First-principles data

Compound; Space group; Theory; Result
Ti₂NbN₃; Fmmm, #69; vdW-DF-cx; "cell volume 237.2 Å³; number of atoms in the cell 24"
GdRhAsO; P4/nmm, #129; r²SCAN; "unit cell volume (8 atoms) 133.2 Å³; volume per atom 16.65 Å³"
ZnNiMnTe₃; P2₁/m, #11; r2SCAN+rVV10; "unit-cell volume 293.4 Å³; number of atoms in the cell 12"
La4S2TeSeH4; C2/m; GGA-PBEsol; unit cell volume (Z = 2) 452.0 Å³
InGaNAs; P3m1, #156; GGA-PBEsol; "volume of the unit cell 77.10 Å³; number of formula units Z 1"
silver zinc tin sulfide (Ag₂ZnSnS₄); Pc, #7; r2SCAN+rVV10; unit cell volume (Z = 2) 362.7 Å³
K2NaInO3; Cmme; r²SCAN; "cell volume 513.0 Å³; number of atoms in the cell 28; volume per atom 18.32 Å³"
CrMoN₃F₃; Cm, #8; GGA-PBEsol; cell volume (Z = 2) 227.1 Å³
BaCa; Pm-3m, #221; PET-OMAD-S (machine-learned potential); "volume of the conventional unit cell 100.2 Å³; number of formula units Z 1"
La₅YCo₃; C2/m, #12; r²SCAN; "volume of the unit cell 1068 Å³; number of atoms in the cell 36"
CsNaTiO₃; Cmcm, #63; r2SCANh; "volume of the conventional unit cell 376.5 Å³; number of formula units Z 4; volume per atom 15.69 Å³"
CsMgBr3; P63/mmc; GGA-PBE; "unit-cell volume 351.2 Å³; number of formula units Z 2; volume per atom 35.12 Å³"
Cd₃GeN; Pm-3m, #221; N12; unit cell volume (5 atoms) 93.52 Å³
WSeBr₄; P2₁, #4; r2SCAN+rVV10; "volume of the unit cell 359.9 Å³; number of atoms in the cell 12"
Mn₂Fe₃AlS₈; R-3m, #166; PET-OMat-S (machine-learned potential); "volume of the unit cell (hexagonal axes) 703.6 Å³; number of formula units Z 3"
Sm₃ThP₄; Cmmm, #65; r²SCAN; "conventional cell volume 395.5 Å³; number of formula units Z 2; volume per atom 24.72 Å³"
tetragonal tungsten trioxide; P4/nmm, #129; PET-OMAD-S (machine-learned potential); "unit cell volume 111.3 Å³; number of atoms in the cell 8"
Ag2CdSnSe3Te; Cm; r²SCAN; unit cell volume (16 atoms) 470.4 Å³
Mg₃Ag₄Ga₂; C2/m, #12; r²SCAN; "unit cell volume 324.5 Å³; number of atoms in the cell 18"
rubidium tetrachloropalladate (Rb₂PdCl₄); P4/mmm, #123; GGA-PBEsol; "unit cell volume 221.6 Å³; number of formula units Z 1"
SrHfAs₂; R-3m, #166; HSE; "conventional cell volume (hexagonal axes) 295.4 Å³; number of formula units Z 3"
SnSiGe2; P3m1; GGA-PBEsol; "unit cell volume 297.6 Å³; number of atoms in the cell 12"
Sr₂ScPuO₆; P2₁/c, #14; r²SCAN; "volume of the conventional unit cell 283.4 Å³; number of atoms in the cell 20"
δ-yttrium dihydride; -; LDA; unit cell volume (12 atoms) 133.8 Å³